r2SCAN meta-GGA run on keutschite (AgCu2AsS4) finished: vibrational contribution to the entropy at 50 K = 41.6 J/(mol K), vibrational contribution to the entropy at 100 K = 102.4 J/(mol K), vibrational contribution to the entropy at 200 K = 202.4 J/(mol K), vibrational contribution to the entropy at 298 K = 272.0 J/(mol K), vibrational contribution to the entropy at 600 K = 405.6 J/(mol K), vibrational contribution to the entropy at 1000 K = 506.4 J/(mol K)
r2SCAN meta-GGA run on orthorhombic SrSeO4 (strontium selenate) [#63] finished: vibrational contribution to the entropy at 50 K = 14.4 J/(mol K), vibrational contribution to the entropy at 100 K = 45.6 J/(mol K), vibrational contribution to the entropy at 200 K = 99.0 J/(mol K), vibrational contribution to the entropy at 298 K = 140.4 J/(mol K), vibrational contribution to the entropy at 600 K = 228.0 J/(mol K), vibrational contribution to the entropy at 1000 K = 300.0 J/(mol K)
r2SCAN meta-GGA run on CuNb2O6 [P-1] finished: vibrational contribution to the entropy at 50 K = 9.9 J/(mol K), vibrational contribution to the entropy at 100 K = 40.5 J/(mol K), vibrational contribution to the entropy at 200 K = 109.8 J/(mol K), vibrational contribution to the entropy at 298 K = 170.1 J/(mol K), vibrational contribution to the entropy at 600 K = 302.4 J/(mol K), vibrational contribution to the entropy at 1000 K = 411.3 J/(mol K)
r2SCAN+rVV10 run on orthorhombic ordered Ba0.75Ca0.25Se [#65] finished: vibrational contribution to the entropy at 50 K = 13.2 J/(mol K), vibrational contribution to the entropy at 100 K = 36.4 J/(mol K), vibrational contribution to the entropy at 200 K = 67.2 J/(mol K), vibrational contribution to the entropy at 298 K = 86.4 J/(mol K), vibrational contribution to the entropy at 600 K = 120.8 J/(mol K), vibrational contribution to the entropy at 1000 K = 146.2 J/(mol K)
r2SCAN meta-GGA run on HgWO4 [C2/c] finished: vibrational contribution to the entropy at 50 K = 20.4 J/(mol K), vibrational contribution to the entropy at 100 K = 52.2 J/(mol K), vibrational contribution to the entropy at 200 K = 106.2 J/(mol K), vibrational contribution to the entropy at 298 K = 148.2 J/(mol K), vibrational contribution to the entropy at 600 K = 237.0 J/(mol K), vibrational contribution to the entropy at 1000 K = 309.0 J/(mol K) [expt.: standard entropy = 154 J/(mol K) (298 K)]
r2SCAN meta-GGA run on chalcopyrite zinc germanium dinitride (ZnGeN2) finished: vibrational contribution to the entropy at 50 K = 2.8 J/(mol K), vibrational contribution to the entropy at 100 K = 14.8 J/(mol K), vibrational contribution to the entropy at 200 K = 42.4 J/(mol K), vibrational contribution to the entropy at 298 K = 67.2 J/(mol K), vibrational contribution to the entropy at 600 K = 124.4 J/(mol K), vibrational contribution to the entropy at 1000 K = 172.0 J/(mol K)
r2SCAN meta-GGA run on tetragonal AgCu3O4 [#84] finished: vibrational contribution to the entropy at 50 K = 17.6 J/(mol K), vibrational contribution to the entropy at 100 K = 53.6 J/(mol K), vibrational contribution to the entropy at 200 K = 124.8 J/(mol K), vibrational contribution to the entropy at 298 K = 183.2 J/(mol K), vibrational contribution to the entropy at 600 K = 307.2 J/(mol K), vibrational contribution to the entropy at 1000 K = 404.8 J/(mol K)
r2SCAN meta-GGA run on half-Heusler ZrRhBi finished: vibrational contribution to the entropy at 50 K = 11.4 J/(mol K), vibrational contribution to the entropy at 100 K = 37.8 J/(mol K), vibrational contribution to the entropy at 200 K = 80.4 J/(mol K), vibrational contribution to the entropy at 298 K = 108.3 J/(mol K), vibrational contribution to the entropy at 600 K = 159.3 J/(mol K), vibrational contribution to the entropy at 1000 K = 197.1 J/(mol K)
r2SCAN meta-GGA run on pyrite-type ruthenium(IV) sulfide (RuS2) finished: vibrational contribution to the entropy at 50 K = 1.2 J/(mol K), vibrational contribution to the entropy at 100 K = 9.3 J/(mol K), vibrational contribution to the entropy at 200 K = 34.5 J/(mol K), vibrational contribution to the entropy at 298 K = 57.0 J/(mol K), vibrational contribution to the entropy at 600 K = 104.4 J/(mol K), vibrational contribution to the entropy at 1000 K = 141.3 J/(mol K) [expt.: standard entropy = 48 J/(mol K) (cubic, 298 K)]
r2SCAN meta-GGA run on orthorhombic Ir2Si [#62] finished: vibrational contribution to the entropy at 50 K = 8.4 J/(mol K), vibrational contribution to the entropy at 100 K = 29.7 J/(mol K), vibrational contribution to the entropy at 200 K = 66.3 J/(mol K), vibrational contribution to the entropy at 298 K = 92.4 J/(mol K), vibrational contribution to the entropy at 600 K = 142.2 J/(mol K), vibrational contribution to the entropy at 1000 K = 179.7 J/(mol K)
r2SCAN meta-GGA run on tetragonal ordered BeTe0.5Se0.5 [#115] finished: vibrational contribution to the entropy at 50 K = 4.4 J/(mol K), vibrational contribution to the entropy at 100 K = 14.8 J/(mol K), vibrational contribution to the entropy at 200 K = 33.2 J/(mol K), vibrational contribution to the entropy at 298 K = 48.2 J/(mol K), vibrational contribution to the entropy at 600 K = 79.4 J/(mol K), vibrational contribution to the entropy at 1000 K = 104.0 J/(mol K)
r2SCAN meta-GGA run on tetragonal LaPd2Ge2 [#139] finished: vibrational contribution to the entropy at 50 K = 31.0 J/(mol K), vibrational contribution to the entropy at 100 K = 83.0 J/(mol K), vibrational contribution to the entropy at 200 K = 156.5 J/(mol K), vibrational contribution to the entropy at 298 K = 204.0 J/(mol K), vibrational contribution to the entropy at 600 K = 289.5 J/(mol K), vibrational contribution to the entropy at 1000 K = 353.0 J/(mol K)
r2SCAN+rVV10 run on orthorhombic KAuS [#63] finished: vibrational contribution to the entropy at 50 K = 26.7 J/(mol K), vibrational contribution to the entropy at 100 K = 57.3 J/(mol K), vibrational contribution to the entropy at 200 K = 99.0 J/(mol K), vibrational contribution to the entropy at 298 K = 126.3 J/(mol K), vibrational contribution to the entropy at 600 K = 177.0 J/(mol K), vibrational contribution to the entropy at 1000 K = 214.8 J/(mol K)
r2SCAN+rVV10 run on monoclinic AgAlP2S6 [#5] finished: vibrational contribution to the entropy at 50 K = 33 J/(mol K), vibrational contribution to the entropy at 100 K = 87 J/(mol K), vibrational contribution to the entropy at 200 K = 190 J/(mol K), vibrational contribution to the entropy at 298 K = 269 J/(mol K), vibrational contribution to the entropy at 600 K = 428 J/(mol K), vibrational contribution to the entropy at 1000 K = 552 J/(mol K)
r2SCAN meta-GGA run on monoclinic Ca2AlSbO6 [#14] finished: vibrational contribution to the entropy at 50 K = 5 J/(mol K), vibrational contribution to the entropy at 100 K = 31 J/(mol K), vibrational contribution to the entropy at 200 K = 103 J/(mol K), vibrational contribution to the entropy at 298 K = 170 J/(mol K), vibrational contribution to the entropy at 600 K = 318 J/(mol K), vibrational contribution to the entropy at 1000 K = 439 J/(mol K)
r2SCAN meta-GGA run on cubic Dy3Ni6Ga2 [#229] finished: vibrational contribution to the entropy at 50 K = 38 J/(mol K), vibrational contribution to the entropy at 100 K = 135 J/(mol K), vibrational contribution to the entropy at 200 K = 288 J/(mol K), vibrational contribution to the entropy at 298 K = 390 J/(mol K), vibrational contribution to the entropy at 600 K = 578 J/(mol K), vibrational contribution to the entropy at 1000 K = 716 J/(mol K)
r2SCAN meta-GGA run on orthorhombic ordered ZnSn0.5Si0.5N2 [#31] finished: vibrational contribution to the entropy at 50 K = 3.6 J/(mol K), vibrational contribution to the entropy at 100 K = 16.0 J/(mol K), vibrational contribution to the entropy at 200 K = 42.8 J/(mol K), vibrational contribution to the entropy at 298 K = 67.2 J/(mol K), vibrational contribution to the entropy at 600 K = 123.6 J/(mol K), vibrational contribution to the entropy at 1000 K = 171.2 J/(mol K)
r2SCAN+rVV10 run on tetragonal BaAl2Te4 [#125] finished: vibrational contribution to the entropy at 50 K = 54.6 J/(mol K), vibrational contribution to the entropy at 100 K = 126.0 J/(mol K), vibrational contribution to the entropy at 200 K = 222.6 J/(mol K), vibrational contribution to the entropy at 298 K = 286.3 J/(mol K), vibrational contribution to the entropy at 600 K = 404.6 J/(mol K), vibrational contribution to the entropy at 1000 K = 492.8 J/(mol K)
r2SCAN meta-GGA run on monoclinic praseodymium aluminium borate (PrAl3(BO3)4) finished: vibrational contribution to the entropy at 50 K = 8 J/(mol K), vibrational contribution to the entropy at 100 K = 42 J/(mol K), vibrational contribution to the entropy at 200 K = 138 J/(mol K), vibrational contribution to the entropy at 298 K = 238 J/(mol K), vibrational contribution to the entropy at 600 K = 488 J/(mol K), vibrational contribution to the entropy at 1000 K = 714 J/(mol K)
r2SCAN meta-GGA run on rhombohedral Ca3SF3 [#148] finished: vibrational contribution to the entropy at 50 K = 8.4 J/(mol K), vibrational contribution to the entropy at 100 K = 43.4 J/(mol K), vibrational contribution to the entropy at 200 K = 121.8 J/(mol K), vibrational contribution to the entropy at 298 K = 182.0 J/(mol K), vibrational contribution to the entropy at 600 K = 297.5 J/(mol K), vibrational contribution to the entropy at 1000 K = 385.0 J/(mol K)
r2SCAN+rVV10 run on orthorhombic Ca(ClO2)2 (calcium chlorite) [#68] finished: vibrational contribution to the entropy at 50 K = 9.8 J/(mol K), vibrational contribution to the entropy at 100 K = 40.6 J/(mol K), vibrational contribution to the entropy at 200 K = 105.7 J/(mol K), vibrational contribution to the entropy at 298 K = 156.1 J/(mol K), vibrational contribution to the entropy at 600 K = 261.1 J/(mol K), vibrational contribution to the entropy at 1000 K = 345.8 J/(mol K)
r2SCAN+U+rVV10 run on trigonal CoS2O6F2 (cobalt(II) fluorosulfate) [#147] finished: vibrational contribution to the entropy at 50 K = 20 J/(mol K), vibrational contribution to the entropy at 100 K = 63 J/(mol K), vibrational contribution to the entropy at 200 K = 142 J/(mol K), vibrational contribution to the entropy at 298 K = 206 J/(mol K), vibrational contribution to the entropy at 600 K = 351 J/(mol K), vibrational contribution to the entropy at 1000 K = 477 J/(mol K)
r2SCAN+rVV10 run on rhombohedral K4BeAs2 [#166] finished: vibrational contribution to the entropy at 50 K = 49.0 J/(mol K), vibrational contribution to the entropy at 100 K = 122.5 J/(mol K), vibrational contribution to the entropy at 200 K = 220.5 J/(mol K), vibrational contribution to the entropy at 298 K = 284.2 J/(mol K), vibrational contribution to the entropy at 600 K = 401.1 J/(mol K), vibrational contribution to the entropy at 1000 K = 489.3 J/(mol K)
r2SCAN meta-GGA run on Zr4Pt2N [Fd-3m] finished: vibrational contribution to the entropy at 50 K = 25.2 J/(mol K), vibrational contribution to the entropy at 100 K = 78.4 J/(mol K), vibrational contribution to the entropy at 200 K = 166.6 J/(mol K), vibrational contribution to the entropy at 298 K = 228.2 J/(mol K), vibrational contribution to the entropy at 600 K = 344.4 J/(mol K), vibrational contribution to the entropy at 1000 K = 432.6 J/(mol K)